crystal & space group & method & remark & result \\
\hline
In6S12Se2Te & I4/m, No. 87 & DFT-PBEsol & - & unit cell volume (42 atoms) 1014 Å³ \\
La2MgSnO6 & P21/c & DFT-HSE06 & - & cell volume V 258.8 Å³; number of formula units Z 2; volume per atom 12.94 Å³ \\
PtAgNiAl & Pmmm & EAM (force field) & doubtful: it relaxed to a cell whose proportions differ from the given one's by over 8% & conventional cell volume 58.07 Å³; number of formula units Z 1 \\
AuRhS2 & R-3m & DFT-PBEsol & - & conventional cell volume (hexagonal axes) 222.1 Å³; number of atoms in the cell 12 \\
intermetallic TiRuAl4 & Cmmm, No. 65 & HISS+SOC & - & cell volume (Z = 2) 216.3 Å³ \\
cesium thorium telluride (Cs2ThTe3) & C2/m, No. 12 & DFT-HSE06 & - & cell volume V (Z = 4) 1107 Å³; volume per atom 46.13 Å³ \\
Ag2Al & P-62m & DFT-HSE06 & - & unit cell volume 150.5 Å³; number of atoms in the cell 9; volume per atom 16.72 Å³ \\
lanthanum zinc bismuth antimonide (LaZnBiSb) & P4/nmm, No. 129 & DFT-r2SCAN & - & cell volume 219.7 Å³; number of atoms in the cell 8 \\